Calculated properties

When Ti2Ni2GeSi [Pmn2_1] is calculated with DFT-PBEsol, the unit cell volume is 157.9 Å³ and the number of atoms in the cell is 12.
When SbTe5 [P2/m] is calculated with DFT-r2SCAN, the unit cell volume is 200.4 Å³ and the number of formula units Z is 1.
When Pd6SbTe2 [I4mm] is calculated with HISS, the unit cell volume (Z = 2) is 340.9 Å³.
When Sn6S2SeTe3 [C2/m] is calculated with PET-MAD-S 1.6 (machine-learned potential), the unit cell volume is 693.9 Å³ and the number of atoms in the cell is 24.
We ran DFT-r2SCAN on Cd3SeTe2 [P3m1] and found that its unit cell volume (12 atoms) is 397.2 Å³.
We ran r2SCAN+D3(BJ) on tetragonal HfO2 and found that its unit cell volume is 65.99 Å³ and its number of formula units Z is 2.
When Al4P2AsSb [I-4] is calculated with DFT-r2SCAN, the unit cell volume is 369.6 Å³, the number of formula units Z is 2 and the volume per atom is 23.10 Å³.
When UFeGeN [P4/nmm] is calculated with DFT-r2SCAN, the unit cell volume is 125.2 Å³ and the number of formula units Z is 2.